Calculations on a phosphorus dopant on a sulfur site in Er1 Na1 S2 [R-3m, #166] with r2SCAN with HSE06 band edges yield a zero-phonon line (ZPL) for electron capture at q = 0 of 2.01 eV, a lattice reorganization energy λ (e⁻ capture, initial q = 0) of 0.53 eV, an average phonon energy for electron capture in charge state 0 of 25 meV, a lower bound on the Huang–Rhys factor S for electron capture in charge state 0 of 20.9, a classical barrier for nonradiative electron capture in the 0 charge state of 1.04 eV and a photoluminescence peak energy for radiative recombination of a conduction-band electron with the defect in charge state 0 of 1.48 eV.
Calculations on a chlorine vacancy defect in PbFCl-type strontium fluorochloride with r2SCAN with HSE06 band edges yield a no-phonon line energy for hole trapping by the defect in charge state 0 of 5.53 eV, a relaxation energy for hole capture in charge state 0 of 1.11 eV, an average phonon energy for hole capture in charge state 0 of 26 meV, a lower bound on the Huang–Rhys factor S for hole capture in charge state 0 of 43.2, a classical activation energy for non-radiative capture of a hole by the defect with charge 0 of 4.43 eV and an emission peak energy for radiative hole capture in charge state 0 of 4.42 eV.
Calculations on a gadolinium dopant on a copper site in Al1 B1 Cu2 S4 [I-4, #82] (site 2c at 0 0.5 0.25) with r2SCAN with HSE06 band edges yield a no-phonon line energy for hole trapping by the defect in charge state +1 of 1.68 eV, a relaxation energy for hole capture in charge state +1 of 0.11 eV, an emission peak energy for radiative hole capture in charge state +1 of 1.58 eV and an emission FWHM at 300 K for hole capture in charge state +1 of 0.17 eV.
With r2SCAN+rVV10 with HSE06 band edges, we obtain for an indium dopant on a cadmium site in defect chalcopyrite CdAl<sub>2</sub>Te<sub>4</sub> a no-phonon line energy for hole trapping by the defect in charge state 0 of 1.85 eV, a relaxation energy for hole capture in charge state 0 of 0.36 eV, an average phonon energy for hole capture in charge state 0 of 20 meV, a lower bound on the Huang–Rhys factor S for hole capture in charge state 0 of 17.8, a classical activation energy for non-radiative capture of a hole by the defect with charge 0 of 1.57 eV and an emission peak energy for radiative hole capture in charge state 0 of 1.50 eV.
Calculations on a rubidium vacancy defect in B3 O8 Rb2 Sb1 [P2<sub>1</sub>/c, #14] (site 4e at 0.25 0.1 0.02) with r2SCAN with HSE06 band edges (remark: further charges may be stable) yield a zero-phonon line (ZPL) for electron capture at q = 0 of 3.96 eV, a lattice reorganization energy λ (e⁻ capture, initial q = 0) of 1.34 eV, an average phonon energy for electron capture in charge state 0 of 90 meV, a classical barrier for nonradiative electron capture in the 0 charge state of 1.28 eV, a photoluminescence peak energy for radiative recombination of a conduction-band electron with the defect in charge state 0 of 2.62 eV and an emission FWHM at 300 K for electron capture in charge state 0 of 0.84 eV.
With r2SCAN with HSE06 band edges, we obtain for a sodium vacancy defect in Cl1 F6 Na3 Sn2 [R-3c, #167] (site 12c at 0 0 0.18) a zero-phonon line (ZPL) for electron capture at q = 0 of 2.57 eV, a lattice reorganization energy λ (e⁻ capture, initial q = 0) of 1.73 eV, an average phonon energy for electron capture in charge state 0 of 35 meV, a lower bound on the Huang–Rhys factor S for electron capture in charge state 0 of 50.0, a classical barrier for nonradiative electron capture in the 0 charge state of 0.10 eV and a photoluminescence peak energy for radiative recombination of a conduction-band electron with the defect in charge state 0 of 0.83 eV.
With r2SCAN+rVV10 with HSE06 band edges, we obtain for a selenium vacancy defect in Mg4 Se5 Zn1 [R3m, #160] (site 3a at 0 0 0.75) a zero-phonon line (ZPL) for electron capture at q = +1 of 1.61 eV, a lattice reorganization energy λ (e⁻ capture, initial q = +1) of 1.09 eV, an average phonon energy for electron capture in charge state +1 of 19 meV, a lower bound on the Huang–Rhys factor S for electron capture in charge state +1 of 57.5 and a classical barrier for nonradiative electron capture in the +1 charge state of 0.06 eV.
With r2SCAN with HSE06 band edges, we obtain for a carbon dopant on an oxygen site in Ag<sub>2</sub>GeO<sub>3</sub> (silver metagermanate) [P2<sub>1</sub>2<sub>1</sub>2<sub>1</sub>, #19] (site 4a at 0.19 0.64 0.71) a no-phonon line energy for hole trapping by the defect in charge state 0 of 0.71 eV, a relaxation energy for hole capture in charge state 0 of 0.19 eV, an emission peak energy for radiative hole capture in charge state 0 of 0.52 eV and an emission FWHM at 300 K for hole capture in charge state 0 of 0.23 eV.